## Ag2B2TeS2Se in C2
PET-OMAD-S (machine-learned potential) results
volume of the conventional unit cell: 285.9 Å³
number of formula units Z: 2

## PbFCl-type SrFBr
r²SCAN results
volume of the unit cell: 132.3 Å³
number of atoms in the cell: 6